Computed values

| Formula | Space group | System | Functional | Result | experiment |
|---|---|---|---|---|---|
| Al4NiCe | Cmcm | - | r²SCAN | magnetization M 0.0 μB per atom | - |
| rhombohedral AlNdO3 | - | - | r²SCAN+rVV10 | highest spin magnetic moment among all atomic sites 2.697 Bohr magnetons | - |
| chalcopyrite SnZnP2 | I-42d | - | r²SCAN+rVV10, averaged at 300 K | average effective mass of holes 0.40 m₀ | - |
| chalcopyrite BeSiAs2 | - | (110) surface plane, 7.5 Å thick layer | PBEsol | surface IP 5.2 eV | - |
| strontium–sulfur pair in a film of Ga18In18N36 that is 4 nm thick | - | - | VASP (PBE+U) | defect energy level relative to the valence band maximum 0.6791 eV; internal quantum efficiency (IQE) at a current density of 1000 A/cm² 16.4 % | - |
| CrCsCl3 | C2/c | - | r²SCAN+U | maximum local magnetic moment 3.43 Bohr magnetons; μ_0M_s 0.00 T; lowest energy among non-FM spin configurations, referenced to FM -37 meV per magnetic atom | CrCsCl3 (phase not stated): ordered moment 3.2 μB (for Cr, neutron diffraction) |
| 4Hc-TaSe2 | - | - | r²SCAN | lowest principal plasma energy 0.56 eV; solar absorption efficiency of a flat surface 69 %; −ε_1/ε_2 at 1550 nm 0.88; reflectivity at 1550 nm 73 %; variation of reflectance R with polarisation at 1550 nm 14 points; principal plasma energy ratio ħω_p,mid/ħω_p,max 1 | - |
| PdRb2F6 | Fm-3m | - | r²SCAN | volumetric mass density 4.17 g/cc; atomization energy per atom 3.55 eV atom⁻¹ | - |
| GaPtLa | Pnma | - | r²SCAN | E_form -1.1 eV atom⁻¹ | - |
| SbSeCl | R-3m | - | optB86b-vdW | volumetric mass density 4.58 g/cc | - |
| KBe2C2O6F | R3 | - | HSE06 | calculated bandgap energy 7.4 eV | - |
| Cs2TiF6 | P-3m1 | - | r²SCAN | optical permittivity ε_opt 2.36; frequency of the softest optical mode at the Brillouin-zone center 57 cm-1; top of the phonon spectrum at Γ with the LO–TO correction applied 647 cm-1 | - |